First-principles data

With DFT (PBEsol), we obtain for Cd2GeSe4 (space group No. 1) (remark: doubtful: it relaxed to a cell whose proportions differ from the given one's by over 8%) an energy relative to the I-42m order of 60.51 meV/atom.